r2SCAN+rVV10 run on MgZnSe2 in P3m1, (11-20) surface, ending in MgZnSe2 over MgZnSe2, from the bulk band edges finished: surface ionization energy = 6.16 eV
DFT (r2SCAN) run on post-perovskite MgGeO3 in Cmcm, (001) surface, ending in half a plane of MgO over O, from the bulk band edges finished: surface ionization energy = 9.76 eV
r2SCAN+rVV10 run on Cd3HgTe4(100) surface in P-4m2, HgCdTe2 termination above Cd2Te2, from the bulk band edges finished: surface ionization energy = 5.42 eV
DFT (r2SCAN) run on delafossite AgAlO2 in R-3m, (01-12) surface, ending in O over AgAl, from the bulk band edges finished: surface ionization energy = 5.63 eV
mTASK run on scandium oxychloride, tellurium dopant on a chlorine site in a sheet, 1 in 8 (remark: doubtful) finished: ionization potential = 6.61 eV
r2SCAN+rVV10 run on diphosphorus triselenide(010) surface in P2_1/c finished: surface ionization energy = 5.65 eV
hybrid DFT (HSE06) run on PdSiSe3(20-1) surface in C2/m, Se termination above Pd, from the bulk band edges finished: surface ionization energy = 6.14 eV
hybrid DFT (HSE06) run on Hf3Cu2Tl2Se8(20-1) surface in C2/m, Tl termination above Se, from the bulk band edges finished: surface ionization energy = 4.62 eV
hybrid DFT (HSE06) run on ZnCaO2(100) surface in Pna2_1, CaO termination above Zn, from the bulk band edges finished: surface ionization energy = 5.33 eV
DFT (r2SCAN) run on Ta3O6N in Pa-3, (100) surface finished: surface ionization energy = 8.34 eV
r2SCAN+rVV10 run on C14H12CdN8S2(001) surface in P-1, H termination above N, from the bulk band edges finished: surface ionization energy = 5.85 eV
DFT (r2SCAN) run on MgCaGe(100) surface in Pnma, 11.1 Å film finished: surface ionization energy = 2.06 eV
hybrid DFT (HSE06) run on Sr2C3(010) surface in Fdd2, Sr termination above C, from the bulk band edges finished: surface ionization energy = 2.38 eV
hybrid DFT (HSE06) run on Te2SeO7(110) surface in Pmn2_1, O termination above O and O, from the bulk band edges finished: surface ionization energy = 8.19 eV
rVV10 run on Na3BrI2(100) surface in Immm, 11.0 Å film finished: surface ionization energy = 5.71 eV
hybrid DFT (HSE06) run on AlSr3Sb3(001) surface in Cmce, Sr termination above 2 Sr, from the bulk band edges finished: surface ionization energy = 3.74 eV
hybrid DFT (HSE06) run on CsBC2F8 in P21/m, (010) surface, 11.3 Å film finished: surface ionization energy = 8.52 eV
HSE06@PBE run on arsenic selenide, two-dimensional crystal finished: ionization potential = 5.36 eV
DFT (r2SCAN) run on PtBaTeO6(11-20) surface in P312, 10.5 Å film (remark: doubtful: the cells may differ in a second way, such as a distortion that only some of them made, so their differences needn't come from the stated change) finished: surface ionization energy = 5.68 eV
DFT (r2SCAN) run on dicesium disulfide(011) surface in Immm finished: surface ionization energy = 2.95 eV
DFT (r2SCAN) run on KReO4 in I41/a, (001) surface, ending in 2 O over KRe, from the bulk band edges finished: surface ionization energy = 8.04 eV
DFT (r2SCAN) run on V3Ba5O12F apatite(10-10) surface, Ba termination above O, from the bulk band edges finished: surface ionization energy = 6.06 eV
hybrid DFT (HSE06) run on Bi2Sr4O(101) surface in I4/mmm, SrO termination above Sr, from the bulk band edges finished: surface ionization energy = 2.30 eV
r2SCAN+rVV10 run on Mg2(BO3)(OH) in Pnma, (031) surface finished: surface ionization energy = 6.13 eV
DFT (r2SCAN) run on BiPbCs(010) surface in C222_1 finished: surface ionization energy = 3.19 eV
DFT (r2SCAN) run on spinel tricobalt tetrasulfide(100) surface, a half layer of Co termination above 2 S, from the bulk band edges finished: surface ionization energy = 5.78 eV
HISS run on strontium hexafluorotitanate(11-20) surface in R-3m, 10.7 Å film finished: surface ionization energy = 11.88 eV
DFT (r2SCAN) run on zinc-blende CdTe in F-43m, (110) surface finished: surface ionization energy = 5.52 eV [experiment: surface ionisation energy 5.78 eV ((110) face, photothreshold)]
hybrid DFT (HSE06) run on Sr3(BO3)P in P63/mmc, (0001) surface, ending in half a plane of P over Sr, from the bulk band edges finished: surface ionization energy = 5.68 eV
DFT (r2SCAN) run on K2HgGeTe4 in I-42m, (100) surface finished: surface ionization energy = 5.40 eV
hybrid DFT (HSE06) run on YPSe3S in P-1, (010) surface, ending in Se over Se and PSe, from the bulk band edges finished: surface ionization energy = 6.57 eV
DFT (r2SCAN) run on Ge-fresnoite (barium titanium germanate) in P4bm, (110) facet, a half layer of O termination above Ba, from the bulk band edges finished: surface ionization energy = 6.21 eV